First-principles data

orthorhombic Fe2Co (#65) was studied in r²SCAN + spin-orbit coupling, where its hardness parameter κ equals 0.10 and its magnetic polarization J (spin only) equals 2.45 T. Measurements on Fe2Co (phase not stated) find a saturation magnetisation of 2.43 T (298 K, saturation induction, approximate composition).